First-principles data

According to r²SCAN, iron-57 Mössbauer spectra of filled skutterudite LaFe4P12 has a Fe isomer shift relative to α-Fe of 0.03 mm/s, an iron quadrupole splitting Δ of 0.35 mm/s, a V_zz(Fe) of 2.13 ×10²¹ V/m² and a η_Q(Fe) of 0.00.